Calculated properties

Formula; Space group; System; experimental value; Functional; Result
CaYCuTe3; Cmcm; -; -; r2SCAN+rVV10; "electron effective mass for density of states calculations 0.88 m0; electron effective density of states (Nc) at 300 K 2.1e+19 per cm³; gap to the next-higher conduction band 0.18 eV; m_h 0.55 m0; hole DOS mass m_dh 0.71 m0; N_v at 300 K 1.5e+19 per cm³"
wurtzite boron nitride; -; -1.5% strain applied along the [11-20] axis; "unstrained BN (cubic, F-43m): thermal conductivity 6 W/(cm K) (300 K); unstrained BN (hexagonal, P63/mmc): thermal conductivity 3 W/(m K) (along c, approximate value); unstrained BN (phase not stated): thermal conductivity 390 W/(m K) (in the basal plane, 300 K, pyrolytic, parallel to layers, 95.6% dense)"; r2SCAN; "lowest Γ-point phonon frequency excluding acoustic modes (imaginary reported as negative) 485.9 cm-1; orientation-averaged phonon thermal conductivity at 300 K 702.3 W m-1 K-1; in-plane (⊥ c) lattice thermal conductivity at 300 K 722.0 W m-1 K-1; lattice thermal conductivity parallel to c (300 K) 662.8 W m-1 K-1; directionally averaged lattice thermal conductivity at 300 K without isotope scattering 1384 W m-1 K-1"